DFT results

HgSn4S2Te3 (I4/mmm) was studied in r2SCAN, where its cell volume (Z = 2) equals 584.9 Å³.
V6CN2 (#149) was studied in PBEsol, where its cell volume (Z = 1) equals 92.56 Å³ and its volume per atom equals 10.28 Å³.
Within PBEsol, Ir6SnGe (#132) is found to have a cell volume (16 atoms) of 236.8 Å³.
Within SevenNet-l3i5 (machine-learned potential), IrCo6 (#63) is found to have a cell volume of 339.6 Å³ and a number of atoms in the cell of 28.